First-principles data

monoclinic Ti₂IrO₅ (100) [#12] (9.6 Å thick) was studied in PBEsol+DMFT, where its maximum long-time d-shell magnetic moment in the paramagnetic phase equals 0.000 μB, its maximum instantaneous local moment of a d shell equals 1.247 μB and its effective mass enhancement equals 1.002.